First-principles data

When BiIn3Te2 (space group I4/mmm) is calculated with r2SCAN+rVV10, the unit cell volume is 357.5 Å³ and the number of formula units Z is 2.
We ran AM05 on B2 MgY (space group Pm-3m) and found that its unit cell volume (2 atoms) is 53.49 Å³.
When CuPtMn2 (space group F-43m) is calculated with MACE-MPA-0 (machine-learned potential) (remark: not the ground state), the volume of the unit cell (16 atoms) is 220.0 Å³ and the volume per atom is 13.75 Å³.
We ran DFT (PBE) on Hf2Zr3N5 (space group R-3m) and found that its cell volume V (hexagonal axes) is 358.5 Å³ and its number of formula units Z is 3.
When triclinic Fe4Pt3Pd (space group P-1, triclinic) is calculated with r2SCAN meta-GGA, the cell volume (8 atoms) is 110.9 Å³ and the volume per atom is 13.87 Å³.
When monoclinic Cu4Sn2SeSTe4 (space group Cm, monoclinic) is calculated with HSE06 hybrid DFT, the conventional cell volume is 635.2 Å³, the number of formula units Z is 2 and the volume per atom is 26.47 Å³.
We ran rev-vdW-DF2 on trigonal Nb3SeI3Cl4 (space group P3m1, trigonal) and found that its unit-cell volume is 291.5 Å³ and its number of atoms in the cell is 11.
When orthorhombic NaNiF4 (space group Cmc21, orthorhombic) is calculated with r2SCAN meta-GGA, the unit-cell volume is 288.5 Å³, the number of formula units Z is 4 and the volume per atom is 12.02 Å³.
When tetragonal Th3Si2 (space group P4/mbm, tetragonal) is calculated with r2SCAN meta-GGA, the cell volume V is 257.2 Å³ and the number of atoms in the cell is 10.
When monoclinic ScGa7Se20 (space group Cm, monoclinic) is calculated with rev-vdW-DF2, the conventional cell volume (Z = 2) is 1412 Å³.
We ran DFT (PBEsol) on VMoPt12Pd2 (space group I4/mmm) and found that its unit-cell volume (Z = 2) is 472.5 Å³ and its volume per atom is 14.76 Å³.
When orthorhombic Si6C3SnGe2 (space group Fmm2, orthorhombic) is calculated with PET-MAD-S 1.6 (machine-learned potential), the volume of the unit cell is 816.7 Å³, the number of formula units Z is 4 and the volume per atom is 17.01 Å³.